Within r2SCAN+U+rVV10, the (011̄2) facet of titanium(II) bromide (TiBr₂) in P3̄m1, No. 164 (Br termination above Ti) is found to have a calculated surface gap of 2.11 eV. Within r2SCAN+rVV10, the (112̄0) facet of Ba₃AgUS₆ in R3̄c, No. 167 (2 Ba termination above 2 S) is found to have a calculated surface gap of 1.30 eV. Within r2SCAN+U, the (112̄0) facet of hexagonal copper(I) ferrite (CuFeO₂ termination above CuFeO₂) is found to have a calculated surface gap of 0.91 eV. The (010) facet of Ca₃Fe₄V₆O₂₄ in P1̄, No. 2 (O termination above FeO₂) was studied in r2SCAN+U, where its calculated surface gap equals 2.30 eV.